{"formula": "La₄Sn₂Sb", "sg": "I4̄2d", "xc": "r²SCAN", "logarithmic volume derivative of the magnetic moment": 5.97, "bulk modulus (K) [GPa]": 50.8}
{"formula": "HoCo₁₂B₆", "sg": "R3̄m", "xc": "r²SCAN", "remark": "4f moments left out", "logarithmic volume derivative of the magnetic moment": 1.71, "bulk modulus (K) [GPa]": 221}
{"formula": "Y₂FeCo₃", "sg": "P6₃/mmc", "xc": "r²SCAN", "logarithmic volume derivative of the magnetic moment": 0.90, "bulk modulus (K) [GPa]": 106}
{"formula": "CaNiRhP₂", "sg": "I4̄m2", "xc": "r²SCAN", "logarithmic volume derivative of the magnetic moment": 5.67, "bulk modulus (K) [GPa]": 133}
{"formula": "V₂CrPd", "sg": "P4/mmm", "xc": "r²SCAN", "logarithmic volume derivative of the magnetic moment": 2.99}
{"formula": "MnAu3Zn4", "sg": "I4/mmm", "xc": "r²SCAN", "logarithmic volume derivative of the magnetic moment": 0.35, "bulk modulus (K) [GPa]": 119}
{"formula": "SrLa₆OsI₁₂", "sg": "R3̄", "xc": "r2SCAN+rVV10", "logarithmic volume derivative of the magnetic moment": 0.12, "bulk modulus (K) [GPa]": 16.9}
{"formula": "Er5Co2Te2", "sg": "Cmcm", "xc": "r²SCAN", "remark": "4f moments left out", "logarithmic volume derivative of the magnetic moment": 2.17, "bulk modulus (K) [GPa]": 65.3}